DFT results

Crystal & Symmetry & Functional & a-axis plasma frequency [eV] & b-axis plasma frequency [eV] & Unscreened plasma frequency along c [eV] & Maximum plasma frequency over all directions [eV] \\
\hline
KTiAs & P4/nmm & r2SCAN+rVV10 & 1.08 & 1.08 & 0.29 & 1.08 \\